Simulation summary

Crystal & Symmetry & Case & Theory & Remark & Result \\
\hline
KFeTi2O6 & C2/c & F substituting for O (F_O) (site 3 of 3), 1/24 substitution & HSE06 & not the ground state & calculated gap between filled and empty levels 1.870 eV; net spin moment of the cell 19 μB; largest spin moment on one atom 3.958 μB \\
CsNiF3 & R3m & neutral Cs vacancy (site 1 of 2), 30-atom cell & DD-r2SCANH & - & calculated gap between filled and empty levels 2.090 eV; net spin moment of the cell 5 μB; largest spin moment on one atom 2.316 μB \\
HfPdSi & Pnma & W substituting for Hf (W_Hf), 12.5% W substitution & PBEsol & - & calculated gap between filled and empty levels 0.000 eV \\
ordered Mg0.2Hg0.8Te & R3m & - & MS-PBEl & - & calculated gap between filled and empty levels 0.000 eV \\
Bi3Te2S & P-3m1 & Se substituting for Te (Se_Te) (3-fold site), 1/16 substitution & r2SCANh & - & calculated gap between filled and empty levels 0.113 eV \\
GaAl3AsSb3 & Amm2 & - & SCAN & - & calculated gap between filled and empty levels 0.000 eV \\
K3ScCl6 & R-3 & Ti substituting for Sc, 1 in 4 & r2SCANh & - & calculated gap between filled and empty levels 2.129 eV; net spin moment of the cell 1 μB; largest spin moment on one atom 0.884 μB \\
Ge5Si7 & P2 & neutral Ge monovacancy (V_Ge) (site 3 of 3), supercell size: 48 atoms & PBEsol & - & calculated gap between filled and empty levels 0.000 eV \\